Simulation summary

SrPb2SiCl2 (Immm) by DFT (LDA) → volume of the unit cell 346.1 Å³, number of formula units Z 2
CrCuNb2 (Fm-3m) by vdW-DF-C09 → volume of the unit cell (16 atoms) 234.2 Å³, volume per atom 14.64 Å³
AgAlCd2S4 (Ama2) by SevenNet-0 (machine-learned potential) → volume of the unit cell (32 atoms) 769.7 Å³
HgMg3S2Te2 (R3m) by r2SCAN+rVV10 → volume of the unit cell (hexagonal axes) 672.0 Å³, number of formula units Z 3, volume per atom 28.00 Å³
Co2NbNi2Rh (Imm2) by DFT-PBEsol → volume of the unit cell (Z = 2) 142.7 Å³
Co3Ga2 (R-3m) by r2SCAN+rVV10 → volume of the unit cell (hexagonal axes) 345.0 Å³, number of formula units Z 6
CrN2Ti (P4/mmm) by DFT-PBEsol → volume of the unit cell 35.74 Å³, number of formula units Z 1, volume per atom 8.935 Å³
Fe3Ni3Pt2 (P-4m2) by PET-OMat-S (machine-learned potential) → volume of the unit cell 100.5 Å³, number of formula units Z 1
La12MgCo6 (Im-3) by DFT-r2SCAN → volume of the unit cell 1074 Å³, number of formula units Z 2
CdSSeZn (R3m) by DFT-PBEsol → volume of the unit cell (hexagonal axes, 12 atoms) 280.6 Å³
BCu3S4 (I-42m) by DFT-HSE06 → volume of the unit cell 253.9 Å³, number of atoms in the cell 16
Al2AsSb (P-4m2) by PBE+D3(BJ) → volume of the unit cell 103.8 Å³, number of formula units Z 1, volume per atom 25.95 Å³
CoIrO6Sr3 (R-3c) by DFT-PBEsol → volume of the unit cell (hexagonal axes, 66 atoms) 869.2 Å³, volume per atom 13.17 Å³
TlSe-type thallium monosulfide by optB86b-vdW → volume of the unit cell (16 atoms) 416.8 Å³, volume per atom 26.05 Å³
IrPtTaZn (I-4m2) by HSEsol → volume of the unit cell (8 atoms) 117.0 Å³
orthorhombic platinum monosilicide (Pnma) by RPBE → volume of the unit cell 124.6 Å³, number of atoms in the cell 8, volume per atom 15.58 Å³